AgCdHgAlS4 (Ama2) by PBE0 (remark: doubtful: it includes the strain energy of another functional's geometry) -> energy of mixing ΔE_mix (reference states: AgCd₂AlS₄ and AgHg₂AlS₄, both in space group Ama2) -3.749 meV per atom